Computed values

BeHg2STe2 in No. 119 by DFT-PBEsol => conventional cell volume (Z = 2) 325.2 Å³
Sn3TiO8 in No. 71 by SevenNet-l3i5+D3(BJ) (machine-learned potential) => conventional cell volume 286.8 Å³, number of atoms in the cell 24
Ca3Pt4Ga7 in C2/m by DFT (r2SCAN) => conventional cell volume 517.7 Å³, number of formula units Z 2
InAu in No. 194 by DFT (r2SCAN) => conventional cell volume 89.36 Å³, number of formula units Z 2
L12 MnZn3 in Pm-3m by PET-OMat-S (machine-learned potential) (remark: not the ground state) => conventional cell volume 51.74 Å³, number of formula units Z 1
HgAg2Yb3Ge3 in No. 38 by DFT-PBEsol => conventional cell volume 367.1 Å³, number of atoms in the cell 18
AuBiLi2O4 in No. 140 by hybrid DFT (HSE06) => conventional cell volume 360.3 Å³, number of atoms in the cell 32, volume per atom 11.26 Å³
AlIr2Ti in No. 225 by TM => conventional cell volume (16 atoms) 226.7 Å³, volume per atom 14.17 Å³
C54 TiGe2 in Fddd by DFT (r2SCAN) => conventional cell volume 380.0 Å³, number of atoms in the cell 24
TiAg8 in I4/mmm by DFT (r2SCAN) => conventional cell volume 312.3 Å³, number of atoms in the cell 18, volume per atom 17.35 Å³
Sn5Cs2Xe3S10 in No. 12 by DFT (r2SCAN) => conventional cell volume (Z = 2) 1179 Å³
Sn3RhIr2Mn3Ti3 in No. 44 by DFT-PBEsol => conventional cell volume (Z = 2) 349.4 Å³
UPdS4 in No. 10 by r2SCAN+rVV10 => conventional cell volume 130.7 Å³, number of atoms in the cell 6, volume per atom 21.79 Å³
half-Heusler PdTiSb by r2SCAN+rVV10 => conventional cell volume 238.6 Å³, number of formula units Z 4, volume per atom 19.88 Å³
Mg3ZrO5 in P-1 by DFT (r2SCAN) => conventional cell volume (72 atoms) 771.1 Å³
Al3AgY2 in No. 8 by DFT (r2SCAN) => conventional cell volume 255.8 Å³, number of formula units Z 2
La8Ge5Te in No. 82 by DFT (r2SCAN) => conventional cell volume 840.3 Å³, number of formula units Z 2
PaCu2CsS4 in No. 12 by hybrid DFT (HSE06) => conventional cell volume 417.0 Å³, number of formula units Z 2
NbPb2ScO6 in No. 38 by MACE-MPA-0 (machine-learned potential) => conventional cell volume (Z = 2) 290.8 Å³
NiRhLu2 in No. 123 by hybrid DFT (HSE06) => conventional cell volume (Z = 1) 73.54 Å³, volume per atom 18.38 Å³
Cs4As3Cl3 in No. 8 by DFT (r2SCAN) => conventional cell volume 845.7 Å³, number of atoms in the cell 20
HfNi7As2 in I4/mmm by DFT (r2SCAN) => conventional cell volume 260.2 Å³, number of formula units Z 2, volume per atom 13.01 Å³
CdNaF3 in No. 161 by DFT (r2SCAN) => conventional cell volume (hexagonal axes, Z = 6) 426.0 Å³, volume per atom 14.20 Å³
LaZn2Sb in P4/mmm by DFT-PBEsol => conventional cell volume 91.18 Å³, number of atoms in the cell 4, volume per atom 22.80 Å³
TiCdCSe in No. 25 by PET-MAD-S 1.6 (machine-learned potential) => conventional cell volume 79.21 Å³, number of atoms in the cell 4, volume per atom 19.80 Å³
CoS (cobalt(II) sulfide) in No. 216 by WC => conventional cell volume (Z = 4) 117.8 Å³
NbMoZrN3 in No. 156 by MACE-MPA-0 (machine-learned potential) => conventional cell volume (6 atoms) 68.56 Å³
In2Cu3Ni3 in No. 25 by DFT-PBEsol => conventional cell volume 104.0 Å³, number of atoms in the cell 8
SnIn2CdAs4 in No. 82 by r2SCAN+rVV10 => conventional cell volume (Z = 2) 448.8 Å³
InPdZr2 in No. 123 by N12 => conventional cell volume 78.80 Å³, number of atoms in the cell 4
OsRu2P12 in No. 1 by DFT-PBEsol => conventional cell volume (15 atoms) 230.6 Å³
MoZrS4 in No. 8 by rVV10 => conventional cell volume 243.3 Å³, number of atoms in the cell 12